DFT results

iron aluminum silicide (Fe<sub>5</sub>AlSi<sub>4</sub>) (P4/mmm) by r2SCAN => N_3d(E<sub>F</sub>) of Fe in states/(eV·Fe atom) 0.28, N_3p(E<sub>F</sub>) of Al in states/(eV·Al atom) 0.075, N_3p(E<sub>F</sub>) of Si in states/(eV·Si atom) 0.046
Mg-Bi compound Mg<sub>3</sub>Bi (P6<sub>3</sub>/mmc) by r2SCAN => N_6s(E<sub>F</sub>) of Bi in states/(eV·Bi atom) 0.029, N_6p(E<sub>F</sub>) of Bi in states/(eV·Bi atom) 0.29
Pd-Pt-Ga compound Pd<sub>3</sub>Pt<sub>12</sub>Ga (P4/mmm) by r2SCAN => N_4d(E<sub>F</sub>) of Pd in states/(eV·Pd atom) 1.40, N_5d(E<sub>F</sub>) of Pt in states/(eV·Pt atom) 1.33, N_4s(E<sub>F</sub>) of Ga in states/(eV·Ga atom) 0.080, N_4p(E<sub>F</sub>) of Ga in states/(eV·Ga atom) 0.12
Ca-Pd-Ag compound Ca<sub>3</sub>Pd<sub>2</sub>Ag<sub>3</sub> (P-62m) by r2SCAN => N_3d(E<sub>F</sub>) of Ca in states/(eV·Ca atom) 0.33, N_4d(E<sub>F</sub>) of Pd in states/(eV·Pd atom) 0.13, N_4d(E<sub>F</sub>) of Ag in states/(eV·Ag atom) 0.038